Computed values

crystal & space group & functional & result \\
\hline
BaPdLi2 & R-3m & r2SCAN meta-GGA & unit cell volume (hexagonal axes) 305.1 Å³; number of atoms in the cell 12 \\
LiLu2CH3 & P63/mmc & r2SCAN meta-GGA & unit cell volume (14 atoms) 168.7 Å³ \\